Computed values

r2SCAN+rVV10 run on C20H26MnN4O12S2 (P-1) finished: conventional cell volume (Z = 1) = 585.0 Å³, volume per atom = 9.000 Å³
DFT-LDA run on Cs2SnCl4Br2 (I4/mmm) finished: volume of the conventional unit cell = 530.7 Å³, number of formula units Z = 2